First-principles data

compound	space group	case	theory	remark	result	observed
CsLi2(NH2)3	Cmcm	holes	HSE06 with spin–orbit coupling	-	highest power factor normalised by the relaxation time at 300 K 7.6 ×10¹⁰ W/(m K² s); highest power factor normalised by the relaxation time at 600 K 15 ×10¹⁰ W/(m K² s); highest power factor normalised by the relaxation time at 900 K 20 ×10¹⁰ W/(m K² s)	-
ZnInCrS4	#74	-	DFT (r2SCAN)	-	In quadrupolar coupling constant CQ (absolute value) 57.5 MHz; maximum indium nuclear quadrupole resonance (NQR) frequency 9.58 MHz; Vzz at the Cr nucleus -1.00 ×10²¹ V/m²; η of the EFG at Cr 0.58; Cr quadrupolar coupling constant CQ (absolute value) 3.62 MHz; maximum chromium nuclear quadrupole resonance (NQR) frequency 1.91 MHz	-
Y3BiO7	#2	antisite Y on the Bi sublattice, 1b position, fractional coordinates 0, 0, 0.5	r²SCAN with HSE06 band edges	further charges may be stable	zero-phonon line for electron capture in charge state -1 1.98 eV; Franck–Condon shift for electron capture at charge -1 1.22 eV; average vibrational quantum for electron capture by a centre of charge -1 44 meV; lower bound to the Huang-Rhys S factor for electron capture at a centre in charge state -1 27.9; classical electron capture barrier ΔEb (initial charge -1) 0.12 eV; PL peak position for radiative electron capture by the -1 charge state 0.75 eV	-
AlNbO4 on top of 4H-SiC	-	-	r²SCAN with hybrid band edges	a learned potential made the glass	band offset VBM(4H-SiC) − VBM(AlNbO4) 2.782 eV	-
SrTiO3	P21/m	(010) surface, 5.8 Å film	DFT-PBEsol	-	calculated Eg^dir 3.598 eV	bulk SrTiO3 (Pm-3m): smallest direct gap 3.74 eV (photoelectrolysis quantum efficiency)
C4H18Cl4CoN8O4	#14	-	r²SCAN+rVV10	-	density of states effective mass for electrons 21 m₀; NC (300 K) 2.5e+21 cm⁻³; CB1–CB2 separation within the CBM spin channel 0.00 eV; hole DOS effective mass 20 m₀; effective DOS Nv (T = 300 K) 2.3e+21 cm⁻³; energy separation to the next valence band of the same spin 0.00 eV	-
SrLaAgS3	#63	-	r²SCAN+rVV10	-	formation energy from the elements -1.89 eV per atom	-
CaCd2TeO6	#14	-	DFT (r2SCAN)	-	shortest Te–O distance 1.91 Å; shortest Ca–O distance 2.24 Å; shortest Cd–O distance 2.25 Å	-
Sr2RhCu3	Fmmm	-	DFT (r2SCAN)	-	ε2 at 0.5 eV excluding the intraband (Drude) term 38; ε2 at 0.75 eV excluding the intraband (Drude) term 29; ε2 at 1 eV excluding the intraband (Drude) term 17; ε2 at 1.25 eV excluding the intraband (Drude) term 15; ε2 at 1.5 eV excluding the intraband (Drude) term 15; ε2 at 2 eV excluding the intraband (Drude) term 14	-
LaIrIn2	Cmcm	-	DFT (r2SCAN)	-	calculated band gap Eg 0.00 eV	-
PdPt5Sn2	#55	-	DFT (r2SCAN)	-	tin 5p occupation number per atom 2.4; EF-referenced center of mass of the occupied Sn 5p partial DOS -5.30 eV	-
Y6Tl3O2	#139	-	r²SCAN+rVV10	-	formation energy from the elements -1.48 eV per atom	-